Computed values

| compound | space group | system | theory | result |
|---|---|---|---|---|
| AmI3O9 | P2_1/c | - | r2SCAN | nearest neighbours (I–O) 1.80 Å; nearest neighbours (Am–O) 2.33 Å |
| hexagonal dipotassium hexafluoromanganate | - | - | HSE06 | sizes of the largest moments within atomic spheres (Mn) 2.53 μB |
| InAuMgLa | F-43m | - | r2SCAN | calculated band gap 0.0 eV |
| OsMoTa6 | I4/mmm | - | r2SCAN | permittivity at 633 nm (ε1) -1.4; permittivity at 633 nm (ε2) 21 |
| IrPdCoO6 | P-31c | - | r²SCAN+U | mean Bader basin volume (Co) 9.1 Å³; mean Bader basin volume (Pd) 10.7 Å³; mean Bader basin volume (Ir) 10.6 Å³; mean Bader basin volume (O) 11.0 Å³ |
| NbHfLaO6 | P-31c | (0001) biaxial strain, ε = +1% | r2SCAN | lowest optical phonon at the zone centre (negative if imaginary) 66.41 cm⁻¹; mean electronic relative permittivity 4.329; long-wavelength refractive index (mean over directions) 2.080; birefringence (extraordinary less ordinary index) -0.198 |
| rutile tin(IV) oxide | - | diffusion of the Cl_O-V_O complex, q=+3 | HSE06 | migration barrier (in all three dimensions) 1.86 eV; top of the highest hop in which the guest moves 1.33 eV |
| NpLi2F8 | I4/mmm | - | r2SCAN | sizes of spin moments (with spin-orbit coupling, Np) 0.89 μB; net spin moment (with spin-orbit coupling) 0.94 μB per formula unit |
| C34H18O20Sr5 | P-1 | - | HSE06 | calculated least direct gap 4.66 eV; calculated band gap with spin-orbit coupling 4.66 eV |
| ordered In2S0.5Se0.5 | C2/m | ε_biax = +2% in the (001) plane, all other strains zero | PBEsol | lowest optical phonon at the zone centre (negative if imaginary) 37.74 cm⁻¹ |
| InSe(0001) [P6_3/mmc] on top of tetragonal NdOCl(001) | - | - | r²SCAN+rVV10 | work of separation 0.192 J/m²; shortest distance across 3.50 Å; interface dipole -0.0362 eV |
| ordered In0.5Al0.5Sb | R3m | uniaxially strained by +0.8% along [11-20] | PBEsol | energy relative to the unstrained cell 0.412 meV/atom; uniaxial stress, positive in tension 0.517 GPa |